Crystal & Space group & Case & Theory & Result \\
\hline
orthorhombic Ho(TeO$_{3}$)Cl & Pnma, orthorhombic & calculated at 300 K & DFT (r2SCAN) & frequency below which heat is carried in 100 nm grains (50%) 43 cm-1; frequency below which heat is carried in 100 nm grains (90%) 182 cm-1 \\
Mo3Te2S4 & P3m1 & - & r²SCAN+rVV10 & interband ε2 (0.5 eV) 0.03; interband ε2 (0.75 eV) 0.11; interband ε2 (1 eV) 2.0; interband ε2 (1.25 eV) 4.4; interband ε2 (1.5 eV) 6.1; interband ε2 (2 eV) 9.0 \\